HSE06 with spin–orbit coupling predicts that electron transport in monoclinic AgCuTe3Ti [C2/m, monoclinic] has a thermoelectric power at 900 K and a carrier density of 1e+18 cm⁻³ of 50 uV/K, a thermoelectric power at 900 K and a carrier density of 1e+19 cm⁻³ of -62 uV/K, a thermoelectric power at 900 K and a carrier density of 1e+20 cm⁻³ of -248 uV/K and a thermoelectric power at 900 K and a carrier density of 1e+21 cm⁻³ of -81 uV/K.

r²SCAN with spin–orbit coupling gives electron transport in monoclinic Ba8In8O19 [Cm, monoclinic] a thermoelectric power at 900 K and a carrier density of 1e+18 cm⁻³ of -560 uV/K, a thermoelectric power at 900 K and a carrier density of 1e+19 cm⁻³ of -363 uV/K, a thermoelectric power at 900 K and a carrier density of 1e+20 cm⁻³ of -176 uV/K and a thermoelectric power at 900 K and a carrier density of 1e+21 cm⁻³ of -27 uV/K.

r²SCAN with spin–orbit coupling predicts that valence-band holes in monoclinic CsO8V3 [P21/m, monoclinic] (remark: The holes are so heavy that they may hop rather than move in bands, which the calculation assumes) has a thermoelectric power at 900 K and a carrier density of 1e+18 cm⁻³ of 838 uV/K, a thermoelectric power at 900 K and a carrier density of 1e+19 cm⁻³ of 640 uV/K, a thermoelectric power at 900 K and a carrier density of 1e+20 cm⁻³ of 441 uV/K and a thermoelectric power at 900 K and a carrier density of 1e+21 cm⁻³ of 242 uV/K.

HSE06 with spin–orbit coupling predicts that holes in Mg3Te2Se [Cc] has a thermoelectric power at 900 K and a carrier density of 1e+18 cm⁻³ of 718 uV/K, a thermoelectric power at 900 K and a carrier density of 1e+19 cm⁻³ of 520 uV/K, a thermoelectric power at 900 K and a carrier density of 1e+20 cm⁻³ of 324 uV/K and a thermoelectric power at 900 K and a carrier density of 1e+21 cm⁻³ of 138 uV/K.

HSE06 with spin–orbit coupling gives electron transport in triclinic InSe3 [P1, triclinic] a thermoelectric power at 900 K and a carrier density of 1e+18 cm⁻³ of -571 uV/K, a thermoelectric power at 900 K and a carrier density of 1e+19 cm⁻³ of -375 uV/K, a thermoelectric power at 900 K and a carrier density of 1e+20 cm⁻³ of -194 uV/K and a thermoelectric power at 900 K and a carrier density of 1e+21 cm⁻³ of -59 uV/K.

HSE06 with spin–orbit coupling predicts that electron transport in monoclinic Cl4Zr [P2/c, monoclinic] has a thermoelectric power at 900 K and a carrier density of 1e+18 cm⁻³ of -825 uV/K, a thermoelectric power at 900 K and a carrier density of 1e+19 cm⁻³ of -626 uV/K, a thermoelectric power at 900 K and a carrier density of 1e+20 cm⁻³ of -428 uV/K and a thermoelectric power at 900 K and a carrier density of 1e+21 cm⁻³ of -230 uV/K.

r²SCAN with spin–orbit coupling gives electron transport in rhombohedral KLaO2 [R-3m, rhombohedral] a thermoelectric power at 900 K and a carrier density of 1e+18 cm⁻³ of -719 uV/K, a thermoelectric power at 900 K and a carrier density of 1e+19 cm⁻³ of -521 uV/K, a thermoelectric power at 900 K and a carrier density of 1e+20 cm⁻³ of -325 uV/K and a thermoelectric power at 900 K and a carrier density of 1e+21 cm⁻³ of -146 uV/K.

r²SCAN with spin–orbit coupling predicts that electron transport in trigonal ordered Mg0.5Zn0.5O [P3m1, trigonal] has a thermoelectric power at 900 K and a carrier density of 1e+18 cm⁻³ of -478 uV/K, a thermoelectric power at 900 K and a carrier density of 1e+19 cm⁻³ of -284 uV/K and a thermoelectric power at 900 K and a carrier density of 1e+20 cm⁻³ of -116 uV/K.

r²SCAN with spin–orbit coupling predicts that electron transport in orthorhombic Al2Ca2O5 [Fmmm, orthorhombic] has a thermoelectric power at 900 K and a carrier density of 1e+18 cm⁻³ of -544 uV/K, a thermoelectric power at 900 K and a carrier density of 1e+19 cm⁻³ of -347 uV/K and a thermoelectric power at 900 K and a carrier density of 1e+20 cm⁻³ of -164 uV/K.

HSE06 with spin–orbit coupling gives electron transport in orthorhombic K2O2Sn [P212121, orthorhombic] a thermoelectric power at 900 K and a carrier density of 1e+18 cm⁻³ of -747 uV/K, a thermoelectric power at 900 K and a carrier density of 1e+19 cm⁻³ of -549 uV/K, a thermoelectric power at 900 K and a carrier density of 1e+20 cm⁻³ of -351 uV/K and a thermoelectric power at 900 K and a carrier density of 1e+21 cm⁻³ of -158 uV/K.

HSE06 with spin–orbit coupling gives valence-band holes in triclinic Ca2O8Se3 [P-1, triclinic] (remark: The holes are so heavy that they may hop rather than move in bands, which the calculation assumes) a thermoelectric power at 900 K and a carrier density of 1e+18 cm⁻³ of 809 uV/K, a thermoelectric power at 900 K and a carrier density of 1e+19 cm⁻³ of 610 uV/K, a thermoelectric power at 900 K and a carrier density of 1e+20 cm⁻³ of 412 uV/K and a thermoelectric power at 900 K and a carrier density of 1e+21 cm⁻³ of 214 uV/K.

HSE06 with spin–orbit coupling gives valence-band holes in monoclinic BeCuGaSe3 [Cm, monoclinic] a thermoelectric power at 900 K and a carrier density of 1e+18 cm⁻³ of 662 uV/K, a thermoelectric power at 900 K and a carrier density of 1e+19 cm⁻³ of 464 uV/K, a thermoelectric power at 900 K and a carrier density of 1e+20 cm⁻³ of 266 uV/K and a thermoelectric power at 900 K and a carrier density of 1e+21 cm⁻³ of 86 uV/K.

r²SCAN with spin–orbit coupling gives valence-band holes in orthorhombic La2O5Ti [Pnma, orthorhombic] a thermoelectric power at 900 K and a carrier density of 1e+18 cm⁻³ of 799 uV/K, a thermoelectric power at 900 K and a carrier density of 1e+19 cm⁻³ of 601 uV/K, a thermoelectric power at 900 K and a carrier density of 1e+20 cm⁻³ of 402 uV/K and a thermoelectric power at 900 K and a carrier density of 1e+21 cm⁻³ of 203 uV/K.

HSE06 with spin–orbit coupling gives valence-band holes in tetragonal Sn3SrTe4 [P4/mmm, tetragonal] a thermoelectric power at 900 K and a carrier density of 1e+18 cm⁻³ of 144 uV/K, a thermoelectric power at 900 K and a carrier density of 1e+19 cm⁻³ of 306 uV/K, a thermoelectric power at 900 K and a carrier density of 1e+20 cm⁻³ of 181 uV/K and a thermoelectric power at 900 K and a carrier density of 1e+21 cm⁻³ of 78 uV/K.

r²SCAN with spin–orbit coupling gives valence-band holes in trigonal SSeZr [P3m1, trigonal] (remark: The undoped crystal's own electrons and holes change the coefficient by 10 μV/K or more up to 10¹⁹ per cm³ at 900 K, and the second set's often at heavier doping and lower temperature too. Those values hang on the gap, and on giving electrons and holes the same relaxation time. r2SCAN usually makes a gap too narrow. HSE06 gives these bands a gap of 1.19 eV) a thermoelectric power at 900 K and a carrier density of 1e+18 cm⁻³ of 179 uV/K, a thermoelectric power at 900 K and a carrier density of 1e+19 cm⁻³ of 450 uV/K, a thermoelectric power at 900 K and a carrier density of 1e+20 cm⁻³ of 285 uV/K and a thermoelectric power at 900 K and a carrier density of 1e+21 cm⁻³ of 122 uV/K.

HSE06 with spin–orbit coupling predicts that electron transport in monoclinic HfLa2O5 [C2/c, monoclinic] has a thermoelectric power at 900 K and a carrier density of 1e+18 cm⁻³ of -608 uV/K, a thermoelectric power at 900 K and a carrier density of 1e+19 cm⁻³ of -410 uV/K, a thermoelectric power at 900 K and a carrier density of 1e+20 cm⁻³ of -220 uV/K and a thermoelectric power at 900 K and a carrier density of 1e+21 cm⁻³ of -80 uV/K.

HSE06 with spin–orbit coupling gives electron transport in hexagonal In2S5Zn2 [P63mc, hexagonal] a thermoelectric power at 900 K and a carrier density of 1e+18 cm⁻³ of -416 uV/K, a thermoelectric power at 900 K and a carrier density of 1e+19 cm⁻³ of -244 uV/K and a thermoelectric power at 900 K and a carrier density of 1e+20 cm⁻³ of -89 uV/K.

r²SCAN with spin–orbit coupling gives valence-band holes in orthorhombic As4Sr5 [Cmce, orthorhombic] (remark: The undoped crystal's own electrons and holes change the coefficient by 10 μV/K or more up to 10¹⁸ per cm³ at 600 K and up to 10¹⁹ at 900 K, and the second set's often at heavier doping and lower temperature too. Those values hang on the gap, and on giving electrons and holes the same relaxation time. r2SCAN usually makes a gap too narrow. HSE06 gives these bands a gap of 1.03 eV) a thermoelectric power at 900 K and a carrier density of 1e+18 cm⁻³ of 21 uV/K, a thermoelectric power at 900 K and a carrier density of 1e+19 cm⁻³ of 248 uV/K, a thermoelectric power at 900 K and a carrier density of 1e+20 cm⁻³ of 242 uV/K and a thermoelectric power at 900 K and a carrier density of 1e+21 cm⁻³ of 67 uV/K.

r²SCAN with spin–orbit coupling predicts that valence-band holes in tetragonal Ba3S5Ti [I4/mcm, tetragonal] has a thermoelectric power at 900 K and a carrier density of 1e+18 cm⁻³ of 707 uV/K, a thermoelectric power at 900 K and a carrier density of 1e+19 cm⁻³ of 509 uV/K, a thermoelectric power at 900 K and a carrier density of 1e+20 cm⁻³ of 316 uV/K and a thermoelectric power at 900 K and a carrier density of 1e+21 cm⁻³ of 144 uV/K.

HSE06 with spin–orbit coupling predicts that electron transport in rhombohedral Cu3SeTaTe3 [R3m, rhombohedral] has a thermoelectric power at 900 K and a carrier density of 1e+18 cm⁻³ of -737 uV/K, a thermoelectric power at 900 K and a carrier density of 1e+19 cm⁻³ of -539 uV/K, a thermoelectric power at 900 K and a carrier density of 1e+20 cm⁻³ of -341 uV/K and a thermoelectric power at 900 K and a carrier density of 1e+21 cm⁻³ of -147 uV/K.

r²SCAN with spin–orbit coupling gives valence-band holes in rhombohedral Ga2MgS2Se2 [R-3m, rhombohedral] a thermoelectric power at 900 K and a carrier density of 1e+18 cm⁻³ of 785 uV/K, a thermoelectric power at 900 K and a carrier density of 1e+19 cm⁻³ of 587 uV/K, a thermoelectric power at 900 K and a carrier density of 1e+20 cm⁻³ of 389 uV/K and a thermoelectric power at 900 K and a carrier density of 1e+21 cm⁻³ of 193 uV/K.

r²SCAN with spin–orbit coupling gives electron transport in tetragonal BaOSb2Sr3 [I4mm, tetragonal] (remark: The undoped crystal's own electrons and holes change the coefficient by 10 μV/K or more up to 10¹⁸ per cm³ at 900 K, and the second set's often at heavier doping and lower temperature too. Those values hang on the gap, and on giving electrons and holes the same relaxation time. r2SCAN usually makes a gap too narrow. HSE06 gives these bands a gap of 1.13 eV) a thermoelectric power at 900 K and a carrier density of 1e+18 cm⁻³ of -480 uV/K, a thermoelectric power at 900 K and a carrier density of 1e+19 cm⁻³ of -297 uV/K and a thermoelectric power at 900 K and a carrier density of 1e+20 cm⁻³ of -129 uV/K.

HSE06 with spin–orbit coupling gives electron transport in rhombohedral AlBiMg2O6 [R3, rhombohedral] a thermoelectric power at 900 K and a carrier density of 1e+18 cm⁻³ of -538 uV/K, a thermoelectric power at 900 K and a carrier density of 1e+19 cm⁻³ of -342 uV/K and a thermoelectric power at 900 K and a carrier density of 1e+20 cm⁻³ of -161 uV/K.

HSE06 with spin–orbit coupling predicts that valence-band holes in monoclinic Ba2O5Te [C2/c, monoclinic] (remark: The holes are so heavy that they may hop rather than move in bands, which the calculation assumes) has a thermoelectric power at 900 K and a carrier density of 1e+18 cm⁻³ of 860 uV/K, a thermoelectric power at 900 K and a carrier density of 1e+19 cm⁻³ of 662 uV/K, a thermoelectric power at 900 K and a carrier density of 1e+20 cm⁻³ of 463 uV/K and a thermoelectric power at 900 K and a carrier density of 1e+21 cm⁻³ of 265 uV/K.